Computed values

triclinic C₁₄H₂₈N₂O₆ in P1̄
functional: r2SCAN+rVV10
ΔE(VB1–VB2): 0.03 eV

tetragonal AlAs₃In₂ in I4̄m2, point defect V_In
functional: r2SCAN+rVV10 with HSE06 band edges
remark: further charges may be stable
trap level E_t − E_v (1-/1+): 0.73 eV
trap depth E_c − E_t (1-/1+): 0.39 eV
trap level E_t − E_v (3-/1-): 0.83 eV
trap depth E_c − E_t (3-/1-): 0.29 eV

monoclinic CeHo₂K₂S₆ in C2/m
functional: r2SCAN+rVV10
potassium 3p occupation number per atom: 6.0
barycentre of the filled part of the K 3p band referenced to the valence band edge E_v: -12.50 eV
cerium 5d occupation number per atom: 2.1
cerium 4f occupation number per atom: 1.0
barycentre of the filled part of the Ce 4f band referenced to the valence band edge E_v: -0.50 eV
holmium 5d occupation number per atom: 1.8

monoclinic C₃Si₃Ti₄W₂ in C2/c
functional: DFT (r2SCAN)
volume per atom: 12.7 A^3/atom

monoclinic C₁₂H₈Br₂O₄S₂ in C2/c
functional: r2SCAN+rVV10
m*_DOS (electrons): 7.8 m0
N_C (300 K): 5.5e+20 cm^-3
gap to the next-higher conduction band: 0.00 eV
m_h: 1.6 m0
m*_DOS,h: 2.1 m0
effective density of states in the valence band at 300 K: 7.9e+19 cm^-3

rhombohedral Cu₃Li₂O₈Sb in R3̄
functional: DFT (r2SCAN)
mean Li Bader volume: 3.5 Å³
mean Cu Bader volume: 8.7 Å³
mean Sb Bader volume: 8.8 Å³
mean O Bader volume: 13.8 Å³

tetragonal Au₅Mg₃ in P4/mmm
functional: DFT (r2SCAN)
enthalpy of formation: -0.51 eV atom⁻¹

hexagonal In₃RuSn₂Y₃ in P6̄2m
functional: DFT (r2SCAN)
optical dielectric constant (real part, 633 nm): 11
ε_2 at 633 nm: 17